According to DFT-PBEsol, Hf3TaTi2N6 (space group C2/m) has a unit cell volume of 254.2 Å³, a number of atoms in the cell of 24 and a volume per atom of 10.59 Å³. At the DFT (r2SCAN) level, trigonal TaTi5C6 (tantalum titanium carbide) (space group P-3m1) shows a unit cell volume of 123.8 Å³ and a number of atoms in the cell of 12. According to MACE-MPA-0+D3(BJ) (machine-learned potential), Mg3Sb2 (space group P-3m1) has a unit cell volume (5 atoms) of 128.0 Å³. At the DFT (r2SCAN) level, tetragonal Ba2HfSe4 (barium hafnium selenide) (space group I4/mmm) shows a unit cell volume of 437.6 Å³ and a number of formula units Z of 2.